At the HSE06 level, NaLiGa2Te4 (space group I-4) shows a calculated direct gap E_g^dir of 2.49 eV.
According to r2SCAN+rVV10, BrCsF2 (space group I4/mcm) has a calculated direct gap E_g^dir of 3.45 eV.
Experimentally, NaCl (Fm-3m) has a band gap of 8.97 eV. According to r2SCAN+rVV10, rock-salt NaCl (space group Fm-3m) has a calculated direct gap E_g^dir of 5.98 eV.
According to HSE06, O6TeW (space group P2_1/c) has a calculated direct gap E_g^dir of 3.44 eV, a mass density of 6.77 g cm⁻³ and a decomposition energy (negative if stable) of 29 meV atom⁻¹.
According to r2SCAN+rVV10, Mg3SnTe (space group P3m1) has a calculated direct gap E_g^dir of 0.84 eV.
According to HSE06, AgSeTl (space group P4/nmm) has a calculated direct gap E_g^dir of 1.31 eV.
According to HSE06, CdCsP (space group P6_3/mmc) has a calculated direct gap E_g^dir of 0.96 eV, a mass density of 4.65 g cm⁻³ and a decomposition energy (negative if stable) of 13 meV atom⁻¹.
According to HSE06, AlCsMo2O8 (space group P-3m1) has a calculated direct gap E_g^dir of 5.59 eV, a mass density of 3.56 g cm⁻³ and a decomposition energy (negative if stable) of -29 meV atom⁻¹.
At the HSE06 level, BeO4Sr3 (space group P-43m) shows a calculated direct gap E_g^dir of 1.98 eV.
According to HSE06, CeZr2O6 (space group Pca21) has a calculated direct gap E_g^dir of 3.54 eV.
According to HSE06+D3, ordered ScSeBr0.5Cl0.5 (space group Pmm2) has a calculated direct gap E_g^dir of 2.29 eV, a mass density of 4.08 g cm⁻³ and a decomposition energy (negative if stable) of 18 meV atom⁻¹.
According to LDA, Ba2InO5Sc (space group Ima2) has a calculated direct gap E_g^dir of 1.76 eV.
According to HSE06, LiNOSi (space group Pca2_1) has a calculated direct gap E_g^dir of 7.21 eV.
At the HSE06 level, ordered K1.5Na0.5O (space group Ibam) shows a calculated direct gap E_g^dir of 3.14 eV, a mass density of 2.41 g cm⁻³ and a decomposition energy (negative if stable) of 37 meV atom⁻¹.
According to HSE06, AgIP8 (space group Pm) has a calculated direct gap E_g^dir of 1.15 eV and a calculated E_g (with SOC) of 1.13 eV.
According to HSE06, F6LaNaPb (space group P3) has a calculated direct gap E_g^dir of 6.75 eV.
According to HSE06, Ba2HfSe4 (space group I4/mmm) has a calculated direct gap E_g^dir of 1.34 eV.
According to r2SCAN+rVV10, CaCl3Rb (space group R-3c) has a calculated direct gap E_g^dir of 5.98 eV.
At the r2SCAN level, AsNaPb (space group P6_3mc) shows a calculated direct gap E_g^dir of 0.70 eV.
At the HSE06 level, N3ReSr (space group R3c) shows a calculated direct gap E_g^dir of 1.77 eV and a calculated E_g (with SOC) of 1.18 eV.
According to HSE06, BiLuO3 (space group Pnma) has a calculated direct gap E_g^dir of 2.56 eV.
According to HSE06, beta-BaHfO8P2 has a calculated direct gap E_g^dir of 6.38 eV.
At the r2SCAN level, La2NiFeO6 (space group P21/c) shows a calculated direct gap E_g^dir of 0.46 eV.
At the HSE06 level, RbLuHfO4 (space group P2/c) shows a calculated direct gap E_g^dir of 5.36 eV and a mass density of 6.50 g cm⁻³.